Computed values

* ThCr2Si2-type Co2ScSi2(001) slab: the study of adsorption in the RPA (on RPBE's orbitals and structures) RPA energy of atop CO relative to its most stable non-atop site 0.30 eV